| Formula | Symmetry | Theory | Result |
|---|---|---|---|
| InGaN2 | I-42d | GFN1-xTB (tight binding) | volume of the unit cell 237.1 Å³; number of formula units Z 4; volume per atom 14.82 Å³ |
| zinc-blende BeSe | F-43m | HSE06 | unit cell volume (Z = 4) 136.6 Å³; volume per atom 17.07 Å³ |
| CaNb2Ru3 | P4/mmm | HSE12s | volume of the conventional unit cell (6 atoms) 102.3 Å³ |
| Cu(OH)Br | No. 14 | r2SCAN+rVV10 | unit-cell volume (16 atoms) 221.4 Å³ |